First-principles data

[r2SCAN] Al4NP3 (Amm2, orthorhombic), pressurized to 4 GPa: maximum distance from Al to its first-shell neighbors = 2.257 Å, ΔV/V0 = -3.563 %